First-principles data

## Cu$_6$GaAl in No. 187
r2SCAN results
volume of the conventional unit cell: 96.48 Å³
number of formula units Z: 1

## Mn$_3$CdGe$_2$ in No. 191
MACE-MPA-0 (machine-learned potential) results
remark: doubtful: it relaxed to a cell whose proportions differ from the given one's by over 8%
volume of the conventional unit cell: 101.1 Å³
number of atoms in the cell: 6
volume per atom: 16.86 Å³

## Li$_9$Zn$_7$N$_8$ in No. 216
r2SCAN results
volume of the conventional unit cell: 909.1 Å³
number of atoms in the cell: 96

## Ti$_3$WN$_6$ in No. 10
r2SCAN results
volume of the conventional unit cell (80 atoms): 937.6 Å³

## MgGeAs$_2$ (magnesium germanium diarsenide) in No. 33
PET-OMat-S (machine-learned potential) results
volume of the conventional unit cell (16 atoms): 410.3 Å³

## MgPtGa in No. 194
r2SCAN results
volume of the conventional unit cell (6 atoms): 96.78 Å³

## Mg$_2$La$_2$Ag$_3$AuAl$_2$ in No. 5
r2SCAN results
volume of the conventional unit cell (Z = 2): 449.3 Å³

## orthorhombic platinum monosilicide in No. 62
r2SCAN results
volume of the conventional unit cell: 120.6 Å³
number of formula units Z: 4

## zinc-blende HgSe in F-43m
r²SCAN+SOC results
volume of the conventional unit cell: 233.9 Å³
number of formula units Z: 4

## YAl$_3$O$_6$ in No. 12
r2SCAN results
volume of the conventional unit cell: 218.8 Å³
number of atoms in the cell: 20

## S (elemental sulfur) in No. 154
PET-OMat-S (machine-learned potential) results
volume of the conventional unit cell (3 atoms): 103.5 Å³

## GeSiAs$_2$O in No. 9
PET-MAD-S 1.6 (machine-learned potential) results
volume of the conventional unit cell: 416.2 Å³
number of formula units Z: 4
volume per atom: 20.81 Å³

## CuSi$_{15}$N$_{32}$ in No. 148
r2SCAN results
volume of the conventional unit cell (hexagonal axes): 1060 Å³
number of formula units Z: 3

## BaAl$_2$Te$_4$ in No. 87
r²SCAN+rVV10 results
volume of the conventional unit cell (14 atoms): 483.7 Å³

## Pt$_4$Zn$_{11}$Al in No. 111
r2SCAN results
volume of the conventional unit cell (16 atoms): 223.8 Å³

## Ti$_4$Pt$_2$Si$_3$Ge in No. 38
r2SCAN results
volume of the conventional unit cell: 298.9 Å³
number of formula units Z: 2
volume per atom: 14.94 Å³

## Pb2HgSeTe2 in P1
MACE-MPA-0 (machine-learned potential) results
volume of the conventional unit cell (Z = 1): 201.0 Å³

## CsPaF$_6$ in No. 148
r²SCAN+rVV10 results
volume of the conventional unit cell (hexagonal axes, 24 atoms): 437.3 Å³

## IrRh$_2$ in No. 164
SCAN results
volume of the conventional unit cell: 40.63 Å³
number of atoms in the cell: 3

## tetragonal intermetallic ScTaNi4Al2 in P4/mmm
r2SCAN results
volume of the conventional unit cell (8 atoms): 107.0 Å³

## Cu$_6$AsN in No. 225
BLYP results
volume of the conventional unit cell (Z = 4): 624.5 Å³
volume per atom: 19.52 Å³

## W3NbGeSi7 in I4mm
PET-OMAD-S (machine-learned potential) results
volume of the conventional unit cell: 331.3 Å³
number of formula units Z: 2

## L12 Pd3Sn in Pm-3m
PBEsol results
volume of the conventional unit cell (Z = 1): 62.78 Å³

## Zr3Cu4Si4 in Immm
PBE results
volume of the conventional unit cell (Z = 2): 332.4 Å³